{"formula": "HgH2F3", "sg": "P21/m", "xc": "r²SCAN+rVV10", "mean Bader basin volume (Hg) [Å³]": 21.0, "mean Bader basin volume (H) [Å³]": 0.9, "mean Bader basin volume (F) [Å³]": 15.8}
{"formula": "Tl2ReCl5F", "sg": "I4mm", "xc": "r²SCAN+rVV10", "mean Bader basin volume (Tl) [Å³]": 29.7, "mean Bader basin volume (Re) [Å³]": 12.7, "mean Bader basin volume (Cl) [Å³]": 26.7, "mean Bader basin volume (F) [Å³]": 17.0}
{"formula": "La2CuPtO6", "sg": "P21/c", "xc": "r²SCAN+U", "mean Bader basin volume (La) [Å³]": 17.4, "mean Bader basin volume (Cu) [Å³]": 8.7, "mean Bader basin volume (Pt) [Å³]": 12.2, "mean Bader basin volume (O) [Å³]": 11.8}
{"formula": "C2H5LiO2", "sg": "Pbca", "xc": "r²SCAN+rVV10", "mean Bader basin volume (Li) [Å³]": 3.1, "mean Bader basin volume (H) [Å³]": 5.9, "mean Bader basin volume (C) [Å³]": 7.3, "mean Bader basin volume (O) [Å³]": 15.4}
{"formula": "KBiVCl6", "sg": "P-31c", "xc": "r²SCAN+U+rVV10", "mean Bader basin volume (K) [Å³]": 21.5, "mean Bader basin volume (Bi) [Å³]": 20.4, "mean Bader basin volume (V) [Å³]": 11.5, "mean Bader basin volume (Cl) [Å³]": 33.7}
{"formula": "La3RhSi3", "sg": "C2/m", "xc": "DFT (r2SCAN)", "mean Bader basin volume (La) [Å³]": 24.3, "mean Bader basin volume (Rh) [Å³]": 22.9, "mean Bader basin volume (Si) [Å³]": 23.7}
{"formula": "Zr3RhPt2In2Al", "sg": "Amm2", "xc": "DFT (r2SCAN)", "mean Bader basin volume (Zr) [Å³]": 14.3, "mean Bader basin volume (Rh) [Å³]": 24.1, "mean Bader basin volume (Pt) [Å³]": 27.2, "mean Bader basin volume (In) [Å³]": 19.8, "mean Bader basin volume (Al) [Å³]": 8.0}
{"formula": "GdCBr", "sg": "C2/m", "xc": "r²SCAN+rVV10", "mean Bader basin volume (Gd) [Å³]": 16.6, "mean Bader basin volume (C) [Å³]": 14.0, "mean Bader basin volume (Br) [Å³]": 35.6}
{"formula": "Sb2Te", "sg": "Cmcm", "xc": "r²SCAN+rVV10", "mean Bader basin volume (Sb) [Å³]": 28.8, "mean Bader basin volume (Te) [Å³]": 33.1}
{"formula": "CaVB4", "sg": "P6/mmm", "xc": "DFT (r2SCAN)", "mean Bader basin volume (Ca) [Å³]": 11.8, "mean Bader basin volume (V) [Å³]": 8.2, "mean Bader basin volume (B) [Å³]": 9.4}
{"formula": "KNaBe2F6", "sg": "C2/c", "xc": "DFT (r2SCAN)", "mean Bader basin volume (K) [Å³]": 18.2, "mean Bader basin volume (Na) [Å³]": 8.0, "mean Bader basin volume (Be) [Å³]": 1.3, "mean Bader basin volume (F) [Å³]": 15.6}
{"formula": "Cs2NaMnF6", "sg": "C2/m", "xc": "r²SCAN+U", "mean Bader basin volume (Cs) [Å³]": 32.8, "mean Bader basin volume (Na) [Å³]": 8.0, "mean Bader basin volume (Mn) [Å³]": 7.5, "mean Bader basin volume (F) [Å³]": 15.2}
{"formula": "Rb2BiHBr6", "sg": "Cm", "xc": "r²SCAN+rVV10", "mean Bader basin volume (Rb) [Å³]": 30.4, "mean Bader basin volume (Bi) [Å³]": 22.2, "mean Bader basin volume (H) [Å³]": 3.8, "mean Bader basin volume (Br) [Å³]": 40.1}
{"formula": "Cu3Zn2Al2", "sg": "R-3m", "xc": "DFT (r2SCAN)", "mean Bader basin volume (Cu) [Å³]": 17.0, "mean Bader basin volume (Zn) [Å³]": 13.3, "mean Bader basin volume (Al) [Å³]": 9.5}
{"formula": "C4H10ClNO2", "sg": "P21/c", "xc": "r²SCAN+rVV10", "mean Bader basin volume (C) [Å³]": 7.5, "mean Bader basin volume (H) [Å³]": 5.1, "mean Bader basin volume (O) [Å³]": 15.1, "mean Bader basin volume (N) [Å³]": 12.5, "mean Bader basin volume (Cl) [Å³]": 34.1}
{"formula": "LiEu(SO4)2", "sg": "P-4n2", "xc": "DFT (r2SCAN)", "mean Bader basin volume (Li) [Å³]": 3.0, "mean Bader basin volume (Eu) [Å³]": 15.5, "mean Bader basin volume (S) [Å³]": 3.6, "mean Bader basin volume (O) [Å³]": 17.2}
{"formula": "ZrRu4Al3", "sg": "P4/mmm", "xc": "DFT (r2SCAN)", "mean Bader basin volume (Zr) [Å³]": 11.7, "mean Bader basin volume (Ru) [Å³]": 21.2, "mean Bader basin volume (Al) [Å³]": 5.9}
{"formula": "Cr2F5", "sg": "C2/c", "xc": "r²SCAN+U", "mean Bader basin volume (Cr) [Å³]": 9.6, "mean Bader basin volume (F) [Å³]": 14.0}
{"formula": "TiNbIn", "sg": "C2/m", "xc": "DFT (r2SCAN)", "mean Bader basin volume (Ti) [Å³]": 12.9, "mean Bader basin volume (Nb) [Å³]": 20.2, "mean Bader basin volume (In) [Å³]": 23.5}
{"formula": "Cu2HfAl", "sg": "P63/mmc", "xc": "DFT (r2SCAN)", "mean Bader basin volume (Cu) [Å³]": 17.8, "mean Bader basin volume (Hf) [Å³]": 14.3, "mean Bader basin volume (Al) [Å³]": 9.8}
{"formula": "Pr4B4O11F2", "sg": "C2/c", "xc": "DFT (r2SCAN)", "mean Bader basin volume (Pr) [Å³]": 16.2, "mean Bader basin volume (B) [Å³]": 1.3, "mean Bader basin volume (O) [Å³]": 12.5, "mean Bader basin volume (F) [Å³]": 12.6}
{"formula": "La2NCl3", "sg": "Ibam", "xc": "DFT (r2SCAN)", "mean Bader basin volume (La) [Å³]": 21.2, "mean Bader basin volume (N) [Å³]": 15.3, "mean Bader basin volume (Cl) [Å³]": 30.2}
{"formula": "FeNi5Rh4", "sg": "C2/m", "xc": "DFT (r2SCAN)", "mean Bader basin volume (Fe) [Å³]": 10.0, "mean Bader basin volume (Ni) [Å³]": 10.7, "mean Bader basin volume (Rh) [Å³]": 14.7}
{"formula": "CsNpNbO6", "sg": "Imma", "xc": "r²SCAN+U", "mean Bader basin volume (Cs) [Å³]": 39.0, "mean Bader basin volume (Np) [Å³]": 14.0, "mean Bader basin volume (Nb) [Å³]": 8.9, "mean Bader basin volume (O) [Å³]": 15.5}